First-principles data

When tetragonal TiSn2O4 (P42/mbc) is calculated with HSEsol, the formation energy per atom is -2.1 eV/atom.
We ran r2SCANh on orthorhombic BiScSe3 (Pnma) and found that its formation energy per atom is -1.2 eV/atom.
When FeCoPBr (Pmm2) is calculated with r2SCAN+rVV10, the formation energy per atom is 0.1 eV/atom.
We ran r2SCAN on hexagonal Sc4C2BiS (P-6m2) and found that its formation energy per atom is -1.2 eV/atom.
When trigonal RbNaTeBr6 (P312) is calculated with r2SCAN+rVV10, the formation energy per atom is -1.1 eV/atom.
When hexagonal Mg10Ag3Ga3 (P-62m) is calculated with r2SCAN, the formation energy per atom is -0.1 eV/atom.
When Laves phase CsBi2 is calculated with rev-vdW-DF2, the formation energy per atom is -0.4 eV/atom.
We ran r2SCAN on monoclinic CuAu3Al2 (C2/m) and found that its formation energy per atom is -0.3 eV/atom.
When monoclinic CaZn3Se4 (Pm) is calculated with vdW-DF2, the formation energy per atom is -1.0 eV/atom.
When trigonal FeCoSn (P3m1) is calculated with SOGGA11 (remark: doubtful: it includes the strain energy of another functional's geometry), the formation energy per atom is 0.0 eV/atom.
When tetragonal CaOsPtSi2 (I-4m2) is calculated with r2SCAN+rVV10, the formation energy per atom is -0.8 eV/atom.
We ran r2SCAN on Ba2CuTeO6 (I4/mmm) and found that its formation energy per atom is -2.0 eV/atom.
We ran r2SCAN+rVV10 on triclinic RbAuBr6 (P-1) and found that its formation energy per atom is -0.6 eV/atom.
When Pt3S3Se2Te (P3m1) is calculated with rev-vdW-DF2, the formation energy per atom is 0.0 eV/atom.
When cubic ordered W0.75Mo0.25 (Fm-3m) is calculated with r2SCAN, the formation energy per atom is 0.0 eV/atom.
We ran MACE-MPA-0 (machine-learned potential) on monoclinic BaMg3Ge8O20 (Pm) and found that its formation energy per atom is -2.0 eV/atom.